We ran DFT-PBEsol on MnCoPd<sub>2</sub>Ni<sub>6</sub> (C2, no. 5) and found that its conventional cell volume is 230.7 Å³, its number of formula units Z is 2 and its volume per atom is 11.54 Å³.
When FeCo<sub>7</sub> (Im-3m, no. 229) is calculated with DFT-r2SCAN, the conventional cell volume (Z = 2) is 177.0 Å³.
We ran r²SCAN+U on Y<sub>3</sub>Fe<sub>2</sub>Mo<sub>2</sub>O<sub>13</sub> (P1, no. 1) and found that its conventional cell volume (40 atoms) is 511.2 Å³.
We ran DFT-r2SCAN on BaSc<sub>4</sub>Zn<sub>5</sub> (P4/mmm, no. 123) and found that its conventional cell volume (10 atoms) is 206.2 Å³.
When fcc Fe (Fm-3m) is calculated with DFT-PBE (remark: not the ground state), the conventional cell volume is 42.66 Å³ and the number of atoms in the cell is 4.
We ran r²SCAN+rVV10 on BaSr4O5 (I4/m) and found that its conventional cell volume is 355.8 Å³ and its number of atoms in the cell is 20.
We ran DFT-r2SCAN on YAg<sub>4</sub> (I4/m, no. 87) and found that its conventional cell volume is 192.8 Å³ and its number of atoms in the cell is 10.
When bcc Mo is calculated with LAK, the conventional cell volume is 32.64 Å³ and the number of atoms in the cell is 2.
We ran r²SCAN+rVV10 on Na<sub>2</sub>PbCeSe<sub>4</sub> (P2/m, no. 10) and found that its conventional cell volume is 215.0 Å³ and its number of atoms in the cell is 8.
When Ca<sub>3</sub>MnO<sub>4</sub> (Cmmm, no. 65) is calculated with r²SCAN+U, the conventional cell volume (Z = 2) is 208.5 Å³ and the volume per atom is 13.03 Å³.
When MgGeF<sub>6</sub> (Fm-3m, no. 225) is calculated with DFT-r2SCAN, the conventional cell volume is 427.5 Å³ and the number of formula units Z is 4.
We ran PET-OMat-S (machine-learned potential) on Ga<sub>6</sub>AlN<sub>2</sub>P<sub>5</sub> (Cm, no. 8) and found that its conventional cell volume is 499.3 Å³ and its number of atoms in the cell is 28.
We ran DFT-PBEsol on A15 V3Pt (Pm-3n) and found that its conventional cell volume is 107.2 Å³ and its number of formula units Z is 2.
When Tl<sub>2</sub>MgZnH<sub>6</sub> (Fm-3m, no. 225) is calculated with PET-MAD-S 1.6 (machine-learned potential), the conventional cell volume is 492.3 Å³ and the number of atoms in the cell is 40.
We ran DFT-r2SCAN on YOs2B2 (I4/mmm) and found that its conventional cell volume (10 atoms) is 151.0 Å³.
We ran DFT-PBEsol on tetragonal PbWO<sub>4</sub> and found that its conventional cell volume (24 atoms) is 355.5 Å³.